DFT results

With r2SCAN+U, we obtain for cubic Sr4NiFe3O12 [Im-3m, cubic] a cell volume V (40 atoms) of 450.8 Å³ and a volume per atom of 11.27 Å³. Calculations on monoclinic LiTlMgSe3 [Cm, monoclinic] with r2SCAN+rVV10 yield a cell volume V (Z = 2) of 318.7 Å³. With r2SCAN+rVV10, we obtain for rhombohedral ordered Mg0.5Zn0.5O [R3m, rhombohedral] a cell volume V (hexagonal axes, 12 atoms) of 140.9 Å³. Calculations on orthorhombic Zr2TiGaC [Cmcm, orthorhombic] with DFT-PBEsol yield a cell volume V (20 atoms) of 324.2 Å³ and a volume per atom of 16.21 Å³.